amorphous La<sub>0.9</sub>Hf<sub>0.1</sub>O<sub>1.13</sub>N<sub>0.28</sub>–4H-SiC interface by r2SCAN with hybrid band edges (remark: a learned potential made the glass) -> hole barrier 0.285 eV
antifluorite Li<sub>2</sub>Te, hole transport by r2SCAN + spin-orbit coupling -> Seebeck coefficient at 900 K (doping 1e+18 per cm³) 680 μV/K, Seebeck coefficient at 900 K (doping 1e+19 per cm³) 482 μV/K, Seebeck coefficient at 900 K (doping 1e+20 per cm³) 289 μV/K, Seebeck coefficient at 900 K (doping 1e+21 per cm³) 127 μV/K
KCaHgCl<sub>5</sub> (space group No. 15) by r2SCAN+rVV10 -> field gradient Vzz (K) 1.84 ×10²¹ V/m², field gradient's asymmetry (K) 0.22, quadrupole coupling size (K) 2.68 MHz, highest NQR line (K) 1.35 MHz, field gradient Vzz (Ca) -2.37 ×10²¹ V/m², field gradient's asymmetry (Ca) 0.14
LaHf2Sn (space group Cmcm) by r2SCAN -> mean Bader charge (La) 1.28 e, mean Bader charge (Sn) -1.90 e
Ag<sub>2</sub>In (space group No. 63) by r2SCAN -> unscreened plasma energy of free electrons 7.92 eV, least unscreened plasma energy over polarisations 7.57 eV, lowest plasmon 8.58 eV, plasmonic quality −ε1/ε2 at 633 nm 0.59, sunlight absorbed by an opaque piece 24 %, daylight through a 10 nm film 22 %
V<sub>2</sub>P<sub>4</sub>S<sub>13</sub> (space group No. 2) by r2SCAN+rVV10 -> mean phonon frequency (V) 221 cm-1, mean phonon frequency (P) 397 cm-1, mean phonon frequency (S) 252 cm-1
Ti<sub>4</sub>NiAl<sub>11</sub> (space group No. 99) by r2SCAN -> formation energy -0.43 eV per atom
NaTlUBr6 (space group P-31c) by r2SCAN+U -> field gradient Vzz (Br) 9.74 ×10²¹ V/m², field gradient's asymmetry (Br) 0.63, quadrupole coupling size (Br) 72.7 MHz, highest NQR line (Br) 38.7 MHz
Cr(C<sub>3</sub>H<sub>6</sub>O)<sub>2</sub>(SCN)<sub>2</sub> (space group No. 2) by r2SCAN+rVV10 -> energy above hull 218 meV/atom, cohesive energy 4.53 eV/atom, density 1.56 g/cm³
Ca<sub>4</sub>RhAg<sub>3</sub> (space group No. 166), Fe atom occupying a Rh lattice site (Fe<sub>Rh</sub>), 1 out of 4 by r2SCAN -> density of states within about 0.4 eV of the Fermi level 0.527 states/eV per atom, spin polarisation near the Fermi level -2.58 %, largest spin moment on one atom 3.314 μB
Pd<sub>3</sub>In (space group No. 59) by r2SCAN -> lowest optical phonon at the zone centre (negative if imaginary) 65.71 cm⁻¹
CsCuF<sub>5</sub> (space group No. 71) by PBEsol -> bulk modulus 25 GPa
YHg<sub>2</sub> (10-11) surface (space group No. 191) by r2SCAN -> work function 3.69 eV
C16H20Cl2FeMnN6O2 (space group P-1), (01-2) surface, ending in HN over half a plane of H, CH and C3H, from the bulk band edges by HSE06 -> surface ionization energy 6.60 eV
Hf<sub>2</sub>Ti<sub>4</sub>Ge<sub>3</sub>C<sub>3</sub> (space group No. 15) by r2SCAN -> states at the Fermi level 0.40 per eV per atom
Ba<sub>2</sub>Au<sub>3</sub>Zn<sub>5</sub> (space group No. 72) by r2SCAN -> field gradient Vzz (Ba) 1.33 ×10²¹ V/m², field gradient's asymmetry (Ba) 0.95, quadrupole coupling size (Ba) 7.59 MHz, highest NQR line (Ba) 4.32 MHz